At the r²SCAN level, Ba3Lu2O6 (space group I4/mmm) shows a ΔH$_{f}$ of -3.28 eV/atom. According to r2SCAN+rVV10, Ba2BiO (space group I4/mcm) has a ΔH$_{f}$ of -2.02 eV/atom. At the r2SCAN+rVV10 level, calcium lanthanum cobalt oxide (CaLa$_{2}$CoO$_{6}$) (space group R$\bar{3}$) shows a ΔH$_{f}$ of -2.92 eV/atom. At the r²SCAN level, intermetallic FeNi$_{5}$Al$_{2}$ (space group Pbam) shows a ΔH$_{f}$ of -0.40 eV/atom. According to r2SCAN+rVV10, antiperovskite InLa$_{3}$N (space group Pm$\bar{3}$m) has a ΔH$_{f}$ of -1.06 eV/atom. At the HSE06 level, Bi$_{2}$Ca$_{3}$Ge$_{3}$O$_{12}$ (space group Ia$\bar{3}$d) shows a ΔH$_{f}$ of -2.04 eV/atom. At the r²SCAN level, intermetallic YZnGa (space group P6$_{3}$/mmc) shows a ΔH$_{f}$ of -0.65 eV/atom. According to r²SCAN, intermetallic PdCuAu$_{6}$ (space group P4/mmm) has a ΔH$_{f}$ of -0.06 eV/atom.